Calculated properties

crystal; symmetry; method; result
Cu2MgO4; I41/a; r2SCAN+U; "volume of the unit cell (Z = 4) 268.5 Å³; volume per atom 9.590 Å³"
V3TlO7; P21/m; PBE+U; "unit cell volume 277.2 Å³; number of atoms in the cell 22"